Calculated properties

Calculations on monoclinic La<sub>6</sub>Sb<sub>3</sub>As<sub>2</sub>P (space group C2/m, No. 12) with r2SCAN+rVV10 yield a centroid of the occupied Sb 5p PDOS (E<sub>F</sub> = 0) of -1.48 eV, a 4s-projected electron count per As site in the occupied bands of 1.5, a centroid of the occupied As 4s PDOS (E<sub>F</sub> = 0) of -9.80 eV, a 4p-projected electron count per As site in the occupied bands of 3.9, a centroid of the occupied As 4p PDOS (E<sub>F</sub> = 0) of -1.83 eV and a 3p-projected electron count per P site in the occupied bands of 4.0.

Calculations on monoclinic Y<sub>2</sub>Fe<sub>2</sub>CP<sub>2</sub> (space group C2/m, No. 12) with r²SCAN yield a centroid of the occupied P 3p PDOS (E<sub>F</sub> = 0) of -4.42 eV.

With r2SCAN+rVV10, we obtain for monoclinic PdInBi<sub>3</sub> (space group C2/m, No. 12) a centroid of the occupied Bi 6s PDOS (E<sub>F</sub> = 0) of -10.86 eV, a 6p-projected electron count per Bi site in the occupied bands of 3.0 and a centroid of the occupied Bi 6p PDOS (E<sub>F</sub> = 0) of -3.00 eV.